| Formula | Symmetry | Case | Method | Result |
|---|---|---|---|---|
| Sr2CaRhO6 | P21/c | at 300 K | DFT (r2SCAN) | upper cut-off frequency enclosing 50% of the integrated spectral thermal conductivity κ(ω) for 100 nm grains 65 cm⁻¹; upper cut-off frequency enclosing 90% of the integrated spectral thermal conductivity κ(ω) for 100 nm grains 227 cm⁻¹ |
| Gd2Zn(SO4)2(TeO3)2 | P-1 | at 300 K | DFT (r2SCAN) | upper cut-off frequency enclosing 50% of the integrated spectral thermal conductivity κ(ω) for 100 nm grains 45 cm⁻¹ |
| FeSn(PO4)2 | P21/m | at 300 K | r2SCAN+U | upper cut-off frequency enclosing 50% of the integrated spectral thermal conductivity κ(ω) for 100 nm grains 70 cm⁻¹; upper cut-off frequency enclosing 90% of the integrated spectral thermal conductivity κ(ω) for 100 nm grains 165 cm⁻¹ |
| AgMg2InSe4 | I-42m | at 300 K | r2SCAN+rVV10 | upper cut-off frequency enclosing 50% of the integrated spectral thermal conductivity κ(ω) for 100 nm grains 47 cm⁻¹; upper cut-off frequency enclosing 90% of the integrated spectral thermal conductivity κ(ω) for 100 nm grains 103 cm⁻¹ |
| Ba3Sc2O6 | I4/mmm | at 300 K | DFT (r2SCAN) | upper cut-off frequency enclosing 50% of the integrated spectral thermal conductivity κ(ω) for 100 nm grains 84 cm⁻¹; upper cut-off frequency enclosing 90% of the integrated spectral thermal conductivity κ(ω) for 100 nm grains 342 cm⁻¹ |
| Rb2GeS3 | C2/m | at 300 K | r2SCAN+rVV10 | upper cut-off frequency enclosing 50% of the integrated spectral thermal conductivity κ(ω) for 100 nm grains 34 cm⁻¹; upper cut-off frequency enclosing 90% of the integrated spectral thermal conductivity κ(ω) for 100 nm grains 91 cm⁻¹ |
| tetragonal PdO | - | at 300 K | DFT (r2SCAN) | upper cut-off frequency enclosing 50% of the integrated spectral thermal conductivity κ(ω) for 100 nm grains 131 cm⁻¹; upper cut-off frequency enclosing 90% of the integrated spectral thermal conductivity κ(ω) for 100 nm grains 237 cm⁻¹ |
| double perovskite Ca2AlNbO6 | - | at 600 K | DFT (r2SCAN) | upper cut-off frequency enclosing 50% of the integrated spectral thermal conductivity κ(ω) for 100 nm grains 103 cm⁻¹; upper cut-off frequency enclosing 90% of the integrated spectral thermal conductivity κ(ω) for 100 nm grains 403 cm⁻¹ |
| Sr2Cu2O5 | Pbam | at 300 K | DFT (r2SCAN) | upper cut-off frequency enclosing 50% of the integrated spectral thermal conductivity κ(ω) for 100 nm grains 82 cm⁻¹; upper cut-off frequency enclosing 90% of the integrated spectral thermal conductivity κ(ω) for 100 nm grains 212 cm⁻¹ |
| Cu2MnSnTe2Se2 | C2 | at 300 K | r2SCAN+rVV10 | upper cut-off frequency enclosing 50% of the integrated spectral thermal conductivity κ(ω) for 100 nm grains 41 cm⁻¹; upper cut-off frequency enclosing 90% of the integrated spectral thermal conductivity κ(ω) for 100 nm grains 89 cm⁻¹ |
| Sr2Pt3O8 | R-3m | at 600 K | DFT (r2SCAN) | upper cut-off frequency enclosing 50% of the integrated spectral thermal conductivity κ(ω) for 100 nm grains 76 cm⁻¹; upper cut-off frequency enclosing 90% of the integrated spectral thermal conductivity κ(ω) for 100 nm grains 222 cm⁻¹ |
| Al4(P2S6)3 | C2 | at 600 K | r2SCAN+rVV10 | upper cut-off frequency enclosing 50% of the integrated spectral thermal conductivity κ(ω) for 100 nm grains 56 cm⁻¹; upper cut-off frequency enclosing 90% of the integrated spectral thermal conductivity κ(ω) for 100 nm grains 94 cm⁻¹ |